Calculated properties

Zn₂HgS₂Se [Imm2, orthorhombic] / SevenNet-l3i5 (machine-learned potential) / volume of the unit cell 279.6 Å³ / number of atoms in the cell 12
MgIn₂S₄ (magnesium indium sulfide) [P-42m, tetragonal] / HSE06 / volume of the unit cell 178.3 Å³ / number of atoms in the cell 7
HfCs₂I₄Cl₂ [C2/m, monoclinic] / r2SCAN+rVV10 / volume of the conventional unit cell (Z = 2) 709.7 Å³ / volume per atom 39.43 Å³
ordered Rb₀.₅Na₀.₅BeP [P4mm, tetragonal] / MS1 / volume of the unit cell (6 atoms) 120.5 Å³ / volume per atom 20.09 Å³
Sn₈HfPb₇Te₁₆ [P1, triclinic] / r2SCANh / cell volume V (32 atoms) 1058 Å³ / volume per atom 33.05 Å³
HfC (hafnium carbide) [P6₃mc, hexagonal] / PET-OMat-S (machine-learned potential) / volume of the conventional unit cell 122.1 Å³ / number of formula units Z 4 / volume per atom 15.26 Å³
CrIn₂Rb₃O₆ [R-3m, rhombohedral] / r2SCAN / cell volume V (hexagonal axes) 526.7 Å³ / number of formula units Z 3
Sn2TiS3Se3 [P3m1] / HSE06+D3(BJ) / cell volume V (9 atoms) 197.4 Å³ / volume per atom 21.94 Å³
B₃BiAsSb [P3m1, trigonal] / PBEsol / unit-cell volume 102.8 Å³ / number of atoms in the cell 6
Bi₂LiK₂Rb₃ [R-3m, rhombohedral] / PBEsol / unit cell volume (hexagonal axes) 976.9 Å³ / number of formula units Z 3 / volume per atom 40.70 Å³
Rh₂SrSe₄ [P2/c, monoclinic] / r2SCAN / cell volume V 1581 Å³ / number of atoms in the cell 70
Ge₃Hf₂SiN₈ [C2, monoclinic] / LDA / volume of the conventional unit cell 306.8 Å³ / number of formula units Z 2
MnRhBi3 [Cmmm] / r2SCAN+rVV10 / unit cell volume 500.2 Å³ / number of atoms in the cell 20
KCN [Pmmn] / LAK / cell volume V 130.4 Å³ / number of formula units Z 2
Rh₃NiO₈ [P2, monoclinic] / r2SCAN / volume of the unit cell (12 atoms) 119.4 Å³ / volume per atom 9.950 Å³
CsAg2Sb [I41/amd] / r2SCAN / conventional cell volume 625.0 Å³ / number of atoms in the cell 16
Ni(O2)Cl [P-1] / r2SCAN+U+rVV10 / volume of the unit cell 113.8 Å³ / number of formula units Z 2
VHf [P-6m2, hexagonal] / MS2 / cell volume V (2 atoms) 36.47 Å³
AlCuCa [P-6m2, hexagonal] / LDA / unit cell volume (Z = 1) 59.74 Å³
ZrNb₄C₄ [I4/m, tetragonal] / MACE-MPA-0 (machine-learned potential) / unit cell volume 231.4 Å³ / number of atoms in the cell 18
Nb₂Ta₂BC [P-3m1, trigonal] / LDA / unit cell volume 82.36 Å³ / number of formula units Z 1 / volume per atom 13.73 Å³
ThRhGe [Cmcm] / r2SCAN / unit cell volume (12 atoms) 256.3 Å³ / volume per atom 21.36 Å³
AgCrP₂S₆ (silver chromium thiophosphate) [P2/c, monoclinic] / rVV10 (remark: not the ground state) / cell volume V (20 atoms) 416.6 Å³
Ba3Zn3Bi4 [Pnna] / r2SCAN / conventional cell volume (Z = 4) 1380 Å³